orthorhombic Ca₇CuZn₈O₁₆ (space group Pmn2₁) was studied in r2SCANh, where its volume of the unit cell (Z = 2) equals 742.4 Å³ and its volume per atom equals 11.60 Å³.